C16H10O6 (P21/c) by r2SCAN+rVV10 → electron density of states mass 5.3 m_e, effective density of conduction states at 300 K 3e+20 per cm³, distance to the next conduction band 0.00 eV, hole mass 9.1 m_e, hole density of states mass 9.0 m_e, effective density of valence states at 300 K 6.8e+20 per cm³
CaTiWO6 (P-31c) by r²SCAN → electron density of states mass 21 m_e, effective density of conduction states at 300 K 2.5e+21 per cm³, distance to the next conduction band 0.00 eV, hole mass 3.3 m_e, hole density of states mass 8.4 m_e, effective density of valence states at 300 K 6.1e+20 per cm³